First-principles data

With DFT (r2SCAN), we obtain for MgNi2Sb [Fm-3m] a unit cell volume of 228.2 Å³, a number of atoms in the cell of 16 and a volume per atom of 14.27 Å³.
Calculations on half-Heusler LiCdP [F-43m] with DFT (r2SCAN) yield a unit cell volume (Z = 4) of 226.1 Å³ and a volume per atom of 18.84 Å³.
With r2SCAN+D4, we obtain for YCBr [C2/m] a unit cell volume (12 atoms) of 270.4 Å³ and a volume per atom of 22.53 Å³.
Calculations on HfTi3Si2Ge2 [Pm] with PET-OMAD-S (machine-learned potential) yield a unit cell volume of 125.1 Å³ and a number of atoms in the cell of 8.
With MACE-MPA-0 (machine-learned potential), we obtain for Mn5Al3 [Im-3m] a unit cell volume of 201.0 Å³ and a number of formula units Z of 2.
Calculations on ZnCl2 [P42/nmc] with PBEsol+D3(BJ) yield a unit cell volume (6 atoms) of 127.6 Å³ and a volume per atom of 21.27 Å³.
Calculations on NiFeO(SO4) [C2/c] with r2SCAN+U yield a unit cell volume (32 atoms) of 362.6 Å³ and a volume per atom of 11.33 Å³.
Calculations on La2PdAl4Ge2 [I4/mmm] with DFT (r2SCAN) yield a unit cell volume of 378.5 Å³ and a number of atoms in the cell of 18.
With DFT (LDA), we obtain for Sr2PbSnO6 [P4/mmm] a unit cell volume (10 atoms) of 138.9 Å³.
Calculations on LuB6 (lutetium hexaboride) [Pm-3m] with DFT-PBEsol yield a unit cell volume (7 atoms) of 66.78 Å³.
Calculations on Ti4RuPd [P4/mmm] with DFT (r2SCAN) yield a unit cell volume of 92.95 Å³ and a number of atoms in the cell of 6.
Calculations on Li2MgSi [P63mc] with DFT (r2SCAN) yield a unit cell volume (Z = 2) of 137.4 Å³.
Calculations on Pt2Ni3B2 [C2/m] with r2SCAN+rVV10 yield a unit cell volume of 145.1 Å³ and a number of atoms in the cell of 14.
With DFT-PBEsol, we obtain for ScAlN2 [P3m1] a unit cell volume of 48.87 Å³ and a number of atoms in the cell of 4.
With r2SCAN+rVV10, we obtain for Sc3AsSe6 [C2] a unit cell volume of 978.8 Å³ and a number of atoms in the cell of 40.
Calculations on BaSrTi2O6 (BST 50/50) [Fm-3m] with PET-OMat-S+D3(BJ) (machine-learned potential) yield a unit cell volume (40 atoms) of 498.0 Å³.